Computed values

We ran r2SCAN on ilmenite CdSnO3 and found that its volume of the conventional unit cell (hexagonal axes) is 390.0 Å³, its number of atoms in the cell is 30 and its volume per atom is 13.00 Å³.